Crystal; Method; Interface energy [J m-2]
Ni3B–N-terminated diamond (100) interface; r²SCAN; 3.56